Crystal  Space group  Theory  Remark  Result
Sr2Ir(OH)8  P21/c  r2SCAN meta-GGA  -  elastic constant (C46) 0.5 GPa
Ga₂S₃ (gallium(III) sulfide)  Cmc2₁, orthorhombic  r²SCAN+rVV10  -  elastic constant (C44) 5.1 GPa; elastic constant (C55) 35.8 GPa; elastic constant (C66) 15.7 GPa
TaPd₅Pt₆  Immm, orthorhombic  r2SCAN meta-GGA  -  elastic constant (C44) 99.0 GPa; elastic constant (C55) 113 GPa; elastic constant (C66) 93.5 GPa
C₈H₂O₃Br₂  P1̄, triclinic  r²SCAN+rVV10  -  elastic constant (C44) 4.8 GPa; elastic constant (C55) 16.3 GPa; elastic constant (C66) 7.3 GPa; elastic constant (C14) 0.7 GPa; elastic constant (C15) -2.5 GPa; elastic constant (C16) -6.5 GPa
Ca₆Ag₂Sn₇  C2/m, monoclinic  r2SCAN meta-GGA  -  elastic constant (C46) -3.5 GPa
NdRu₂Si₂  I4/mmm, tetragonal  r2SCAN meta-GGA  -  elastic constant (C11) 279 GPa; elastic constant (C12) 119 GPa; elastic constant (C13) 81.4 GPa; elastic constant (C33) 192 GPa; elastic constant (C44) 82.7 GPa; elastic constant (C66) 124 GPa
VP3  Imm2  r2SCAN meta-GGA  -  elastic constant (C11) 206 GPa; elastic constant (C12) 36.0 GPa; elastic constant (C13) 99.2 GPa; elastic constant (C22) 286 GPa; elastic constant (C23) 56.2 GPa; elastic constant (C33) 331 GPa
BaMg₃GeN₄  Cm, monoclinic  r2SCAN meta-GGA  -  elastic constant (C11) 196 GPa; elastic constant (C12) 75.9 GPa; elastic constant (C13) 67.1 GPa; elastic constant (C22) 222 GPa; elastic constant (C23) 65.8 GPa; elastic constant (C33) 190 GPa
ZrCuAl₅  P4/mmm, tetragonal  r2SCAN meta-GGA  -  elastic constant (C11) 168 GPa; elastic constant (C12) 36.0 GPa; elastic constant (C13) 94.7 GPa; elastic constant (C33) 159 GPa; elastic constant (C44) 55.5 GPa; elastic constant (C66) 63.0 GPa
BaAuSn₂  Cmcm, orthorhombic  r2SCAN meta-GGA  -  elastic constant (C44) 35.1 GPa; elastic constant (C55) 27.9 GPa; elastic constant (C66) 26.9 GPa
S  Cc  r²SCAN+rVV10  elastically unstable  elastic constant (C44) 0.5 GPa; elastic constant (C55) 4.7 GPa; elastic constant (C66) -3.3 GPa; elastic constant (C15) 0.4 GPa; elastic constant (C25) 0.2 GPa; elastic constant (C35) -4.7 GPa
CeSi₅  Immm, orthorhombic  r2SCAN meta-GGA  -  elastic constant (C44) 64.7 GPa; elastic constant (C55) 64.1 GPa; elastic constant (C66) 65.8 GPa